Compound  Symmetry  System  Theory  Phonon-limited resistivity at 300 K in r2SCAN, with any correction for spin-orbit coupling [μΩ cm]  Phonon-limited resistivity at 300 K along the best direction in r2SCAN, with any correction for spin-orbit coupling [μΩ cm]  Ratio of the highest to the lowest resistivity by direction in r2SCAN, with any correction for spin-orbit coupling  Mean free path of electrons at 300 K in r2SCAN, with any correction for spin-orbit coupling [nm]  Drude lifetime of the electrons at 300 K in r2SCAN, with any correction for spin-orbit coupling [fs]  Resistivity at 300 K of a square wire 8 nm wide in r2SCAN, with any correction for spin-orbit coupling [μΩ cm]
HfIr2  Cmmm, orthorhombic  spin-orbit: if heavy  the Boltzmann equation for a metal (on r²SCAN's electron-phonon coupling, with PBEsol's spin-orbit correction)  17.74  14.02  2.38  6.9  12.0  22.6